First-principles data

CaMgAsCl (#166) | HLE16 | calculated Eg^dir: 3.090 eV
ScIr2Ga2 (#127) | r2SCAN | K0: 191 GPa
AsPO4 (#62) | HSE06 | calculated VBM–CBM gap: 6.50 eV
PbMgSeTe (#31) | PBEsol | electron band mass: 0.20 m_0
Cs2MnF2Cl4 (#139) | PBEsol | magnetic moment: 0.33 μB per atom
TlLa2InO6 (#14) | r2SCAN | E_hull: 23 meV atom⁻¹ | atomisation energy per atom: 5.45 eV per atom | calculated density: 7.86 g cm⁻³ | formation enthalpy with spin-orbit coupling: -2.501 eV per atom
burpalite (Na2CaZrSi2O7F2), S replacing F (SF), site 4e at 0.37 0.13 0.99, in the growth that favours it most | r2SCAN with HSE06 band edges (remark: further charges may be stable) | defect formation enthalpy with the Fermi energy at midgap: 2.11 eV
La2CuN (#63) | r2SCAN | free-carrier plasma energy without interband screening: 3.61 eV | minimum unscreened plasma energy over polarizations: 2.41 eV | energy of the lowest plasmon mode: 11.28 eV | Q_LSP (−ε′/ε″) at 633 nm: 0.34 | total solar absorptance of an opaque surface: 45 % | luminous transmittance T_lum for a 10 nm thin film: 48 %
Sc4Cu2AuZn (#166) | r2SCAN | imaginary part of the interband dielectric function at 0.5 eV: 71 | imaginary part of the interband dielectric function at 0.75 eV: 29 | imaginary part of the interband dielectric function at 1 eV: 14 | imaginary part of the interband dielectric function at 1.25 eV: 10 | imaginary part of the interband dielectric function at 1.5 eV: 11 | imaginary part of the interband dielectric function at 2 eV: 8.2
orthorhombic yttrium monoaluminate, Al self-interstitial (Al_i) | r2SCAN with HSE06 band edges (remark: further charges may be stable) | number of unpaired electrons in the +3 charge state: 0.00 | number of unpaired electrons in the +2 charge state: 1 | number of unpaired electrons in the +1 charge state: 0.00
CaPtBi (#186) | r2SCAN | 3d-projected local density of states at the Fermi level per eV per calcium atom: 0.46 | 5d-projected local density of states at the Fermi level per eV per platinum atom: 0.58 | 6s-projected local density of states at the Fermi level per eV per bismuth atom: 0.024 | 6p-projected local density of states at the Fermi level per eV per bismuth atom: 0.89
InGa2N2As (Imm2) | PBEsol | wavenumber of the lowest-lying optical phonon at the Brillouin zone centre (negative if imaginary): 74.96 cm⁻¹
In3GaP3As (#8), +1.2% biaxial strain in the (001) plane | PET-MAD-S 1.6 (machine-learned potential) | wavenumber of the lowest-lying optical phonon at the Brillouin zone centre (negative if imaginary): 54.94 cm⁻¹
Zr6CN2 (P-31m) | r2SCAN | shear modulus G: 77 GPa
Mn2CoInN (#123) | r2SCAN | slope of ln(magnetic moment) vs. ln(volume): 0.92 | inverse volume compressibility: 124 GPa
KBa2PaO5 (Immm) | r2SCAN shifted to the HSE06 gap | threshold energy for direct absorption of 1 per micrometer: 5.07 eV | calculated blueshift of the absorption onset from the bandgap: 0.73 eV | threshold energy for direct absorption of 10 per micrometer: 5.75 eV | optical absorption coefficient for vertical transitions at a wavelength of 589 nm: 0.00 per μm | ideal solar cell efficiency η (thickness L = 0.5 μm, direct absorption): 0.0 %
Cu3MnS4 (#31) | r2SCAN | saturation magnetisation μ_0M_s: 0.16 T | electron spin polarisation at εF: 92 %
Ti2NbSb2 (#36) | r2SCAN | Ti 3d orbital occupancy per atom: 3.0 | occupied Ti 3d band centre relative to EF: -1.79 eV | Nb 4d orbital occupancy per atom: 4.5 | occupied Nb 4d band centre relative to EF: -1.90 eV | Sb 5s orbital occupancy per atom: 1.5 | occupied Sb 5s band centre relative to EF: -10.25 eV
Ra2US4 (Pbam) | r2SCAN+rVV10 | E_hull: 25 meV atom⁻¹ | atomisation energy per atom: 5.22 eV per atom | calculated density: 6.24 g cm⁻³ | formation enthalpy with spin-orbit coupling: -2.126 eV per atom
C10H6O2N2F6 (#2) | r2SCAN+rVV10 | electron band mass: 2.90 m_0
zinc-blende GaAs (F-43m), N on As's site next to Si on Ga's site | HSE06 | transition level ε(+/−) measured from the VBM: 1.18 eV | transition level ε(+/−) measured down from the CBM: 0.17 eV
ZnCd5S4Te2 (P1) | r2SCAN | wavenumber of the lowest-lying optical phonon at the Brillouin zone centre (negative if imaginary): 36.82 cm⁻¹
Ca2Au3In4Si2 (#65) | r2SCAN | ħω_p: 5.38 eV | vF,rms: 8.51 ×10⁵ m/s | product of electrical resistivity ρ and carrier mean free path λ: 15.0 ×10⁻¹⁶ Ω m² | minimum plasma frequency: 4.10 eV | largest principal plasma frequency: 6.23 eV | resistivity scaling figure of merit ρλ for the best axis: 11.4 ×10⁻¹⁶ Ω m²
Pm-3m ScRh3(100) on I4/mcm SrS2(001) | r2SCAN+rVV10 with HSE06 band edges (remark: this method failed a lab check: a barrier's change between two metals on one substrate) | barrier height ΦBn: 1.14 eV | barrier height ΦBp: 1.23 eV
orthorhombic BeSiN2 (Pna21) | AM05 | K0: 227 GPa
Ga4NAs2Sb (#121) | PBEsol (remark: doubtful: the gap is so narrow that the bands may be inverted) | hole effective mass mh* harmonically averaged over directions: 0.597 m_0
Cs2BeF4 (Pnma) | HSE06 | optical dielectric constant: 2.14 | refraction index: 1.46 | optical birefringence: 0.001 | electronic zero-frequency reflectivity R(0): 0.035 | clamped-ion polarisability: 8.76 Å³ per formula unit
Cs3AlGa2Bi3H3 (#146) | PBEsol | K0: 23 GPa
BaSr2Cr2O8 (#5) | r2SCAN+U | magnetic moment: 0.15 μB per atom
Ru2WO7 (#2) | r2SCAN+rVV10 | calculated density: 7.61 g cm⁻³ | energy relative to competing phases: 61 meV atom⁻¹ | atomisation energy per atom: 5.79 eV per atom | electronic density of states at the Fermi level N(EF): 0.18 per eV per atom
Hf2V7C6 (P1) | PET-OMAD-S (machine-learned potential) | formation energy: -0.56 eV per atom
Ca2Pt2Si (#15) | r2SCAN | average QTAIM charge of Ca: 1.39 e | average QTAIM charge of Pt: -1.57 e | average QTAIM charge of Si: 0.36 e